Within PBEsol, monoclinic HfNb₅C₆ in C2/m, #12 is found to have a unit cell volume (Z = 2) of 268.6 Å³. Within r²SCAN, GdLu3O6 in R3 is found to have a cell volume (hexagonal axes) of 419.4 Å³ and a number of atoms in the cell of 30. Within PBEsol, rhombohedral magnesium nitride chloride in R3̄m, #166 is found to have a unit cell volume (hexagonal axes) of 166.2 Å³ and a number of atoms in the cell of 12. cubic tin disulfide in Fd3̄m, #227 was studied in PBE, where its cell volume V equals 1168 Å³ and its number of atoms in the cell equals 48.